DFT results

* 3R-WSe2, N dopant on a Se site, site 3a: 0 0 0.25: r2SCAN+rVV10 with HSE06 band edges number of singly occupied orbitals in the 0 charge state 1, number of singly occupied orbitals in the -1 charge state 0.00
* Ti3Sn2O10 in Cmm2, #35: DFT (r2SCAN) formation energy -2.71 eV atom⁻¹
* Mg7Zn in I4/mmm, #139: DFT (r2SCAN) Zn 3d contribution to N(E_F) in states per eV per Zn atom 0.005
* Sr6N2Te3 in R-3c, #167, temp. 600 K: r2SCAN+rVV10 κ_L,a 0.80 W m⁻¹ K⁻¹, phonon thermal conductivity along b 0.80 W m⁻¹ K⁻¹, LTC along the c-axis 1.1 W m⁻¹ K⁻¹
* Cd4ZnSTe4 in R3m, #160, (11-20) biaxial strain, ε_∥ = -1.5%, ε_⊥ = 0: PET-MAD-S 1.6 (machine-learned potential) lowest zone-center optical phonon frequency (negative if imaginary) 18.64 1/cm
* La3BiO7 in Cmcm: DFT (r2SCAN) formation energy -2.92 eV atom⁻¹
* Pd2Cu3In3 in P-62m, #189: vdW-DF-C09 calculated bandgap energy 0.00 eV
* SiO2 in Cc, #9, N dopant on an O site, site 4a: 0.44 0.44 0.02: r2SCAN with HSE06 band edges number of singly occupied orbitals in the +1 charge state 2, number of singly occupied orbitals in the 0 charge state 1, number of singly occupied orbitals in the -1 charge state 0.00
* KZr2Se6 in Immm, #71: r2SCAN+rVV10 bare plasma frequency ω_pl 4.42 eV, √⟨v_F²⟩ 15.8 ×10⁵ m/s, ρ_0 × λ 40.3 ×10⁻¹⁶ Ω m², lowest plasma frequency ω_p 0.13 eV, max. plasma freq. 7.65 eV, product of bulk resistivity and mean free path (ρ_0λ) along the optimal axis 13.5 ×10⁻¹⁶ Ω m²
* BaMg2RuGa in P4/mmm, #123: DFT (r2SCAN) unsigned quadrupole coupling constant (QCC) of Mg 16.6 MHz, highest Mg NQR frequency 4.93 MHz, electric field gradient V_zz at Ru -3.93 ×10²¹ V/m², Ru-site field-gradient asymmetry parameter 0.00, unsigned quadrupole coupling constant (QCC) of Ru 43.7 MHz, highest Ru NQR frequency 13.1 MHz
* AgAlS2 in Pna2_1, #33, under an applied pressure of 6 GPa: DFT (r2SCAN) (remark: doubtful: two programs disagree under PBEsol) largest S–ligand distance in the first coordination shell 2.532 angstrom
* CdZn7P8Se8S16 in C2, #5: r2SCAN+D4 magnetic moment per atom 0.00 μB per atom
* BaPtSi in P2_13, #198: DFT (r2SCAN) elastic stiffness constant C11 115 GPa, elastic stiffness constant C12 63.8 GPa, elastic stiffness constant C44 35.9 GPa
* Bi2Pt2O7 pyrochlore: hybrid DFT (HSE06) calculated bandgap energy 2.09 eV
* BaP4Te2 in Pnma, #62, temp. 300 K: r2SCAN+rVV10 median group velocity of heat-carrying phonons along the direction of highest thermal conductivity 2.2 km s⁻¹, median lifetime of heat-carrying phonons along the direction of highest thermal conductivity 6.4 ps
* scheelite TmVO4: DFT (r2SCAN) elastic stiffness constant C16 30.8 GPa